Calculated properties

[r2SCAN] tetragonal AgAs2La2O2Pd (P-4m2, No. 115): La 5d PDOS at E_F (states/eV/La atom) = 0.15, La 4f PDOS at E_F (states/eV/La atom) = 0.069, Pd 4d PDOS at E_F (states/eV/Pd atom) = 0.70, Ag 4d PDOS at E_F (states/eV/Ag atom) = 0.24, As 4s PDOS at E_F (states/eV/As atom) = 0.019, As 4p PDOS at E_F (states/eV/As atom) = 1.05
[r2SCAN] Nb2AsP (Imm2): Nb 4d PDOS at E_F (states/eV/Nb atom) = 0.17, As 4s PDOS at E_F (states/eV/As atom) = 0.001, As 4p PDOS at E_F (states/eV/As atom) = 0.023, P 3p PDOS at E_F (states/eV/P atom) = 0.022
[r2SCAN] cubic MnMoSb (F-43m, No. 216): Mo 4d PDOS at E_F (states/eV/Mo atom) = 0.18, Mn 3d PDOS at E_F (states/eV/Mn atom) = 0.30, Sb 5s PDOS at E_F (states/eV/Sb atom) = 0.001, Sb 5p PDOS at E_F (states/eV/Sb atom) = 0.031
[r2SCAN] monoclinic Al3Pt2Y (C2/m, No. 12): Y 4d PDOS at E_F (states/eV/Y atom) = 0.69, Pt 5d PDOS at E_F (states/eV/Pt atom) = 0.20, Al 3p PDOS at E_F (states/eV/Al atom) = 0.35